DFT results

Calculations on Ta2Ag2C (No. 166) with BEEF-vdW yield a density of states N(E) averaged over approximately EF ± 0.2 eV of 0.554 states/eV per atom.
With HSE, we obtain for Ca2O5I (No. 5) a density of states N(E) averaged over approximately EF ± 0.2 eV of 0.303 states/eV per atom.
With LDA+SOC, we obtain for UCoP2 (No. 129) (uniaxially strained by +2% along [001]) a density of states N(E) averaged over approximately EF ± 0.2 eV of 1.835 states/eV per atom, a largest on-site spin moment of 0.924 Bohr magnetons and a magnitude of the largest atomic orbital magnetic moment of 1.233 Bohr magnetons.
Calculations on Zr4CN3 (No. 166) (external pressure of 6 GPa) with vdW-DF3-opt1 yield a density of states N(E) averaged over approximately EF ± 0.2 eV of 0.297 states/eV per atom.